crystal	symmetry	method	result
NaTlMnCl4	P21/m	r²SCAN + spin-orbit coupling	magnetic anisotropy energy 0.016 meV per magnetic atom
Co₂FeTi₃	No. 164	r²SCAN + spin-orbit coupling	magnetic anisotropy energy 0.0025 meV per magnetic atom; magnetic anisotropy field 0.14 T; magnetic hardness parameter 0.52; bound on the energy product 14 kJ/m³; spin magnetisation 0.27 T